| formula | system | functional | E_strained − E_unstrained [meV/atom] | average in-plane stress (σ_xx + σ_yy)/2 (tensile > 0) [GPa] |
|---|---|---|---|---|
| VInO₄-V | -1.5% biaxial strain in the (100) plane | DFT-PBEsol | 3.764 | -3.707 |